Computed values

C$_{16}$H$_{10}$BrNO$_{2}$ (space group #2) / r2SCAN+rVV10 / B$_{0}$: 11 GPa
Mg$_{2}$GaPN$_{4}$ (space group #31) / r2SCAN+rVV10 / B$_{0}$: 173 GPa
GaSi$_{64}$ (space group #215) / r2SCAN meta-GGA / B$_{0}$: 95 GPa
W2Al4Si (space group C2/m) / r2SCAN meta-GGA / B$_{0}$: 172 GPa
MgNbIrZn (space group #216) / DFT (PBEsol) / B$_{0}$: 169 GPa
Y$_{2}$Si$_{4}$CN$_{6}$ (space group #14) / r2SCAN meta-GGA / B$_{0}$: 180 GPa
Zr$_{23}$S$_{32}$ (space group #1) / r2SCAN meta-GGA / B$_{0}$: 85 GPa
TiTaC (space group #160) / DFT (PBEsol) / B$_{0}$: 198 GPa
SrCaZnN2 (space group I4mm) / r2SCAN meta-GGA / B$_{0}$: 79 GPa
ErBi$_{2}$O$_{4}$Br (space group #123) / r2SCAN meta-GGA / B$_{0}$: 77 GPa
BaPdIn$_{6}$ (space group #123) / r2SCAN meta-GGA / B$_{0}$: 53 GPa
Ti3N (space group R-3c) / GFN1-xTB (tight binding) / B$_{0}$: 184 GPa
CaFe2O4-type strontium scandate / r2SCAN meta-GGA / B$_{0}$: 155 GPa
BaCa$_{4}$Co$_{2}$N$_{4}$ (space group #130) / r2SCAN meta-GGA / B$_{0}$: 71 GPa
YRhO$_{3}$ (space group #62) / r2SCAN meta-GGA / B$_{0}$: 206 GPa
Ba$_{2}$Au (space group #164) / r2SCAN+rVV10 / B$_{0}$: 14 GPa